Calculated properties

Task: estimate the DFT-r2SCAN result for ScGaAl2O6 [C2/c] (at 600 K).
Answer: third-order force as a percentage of the second-order force for classical thermal displacements 19, Γ_4ph as a percentage of Γ_total for heat-carrying phonons 13 and percentage of lattice thermal conductivity from wave-like tunnelling 19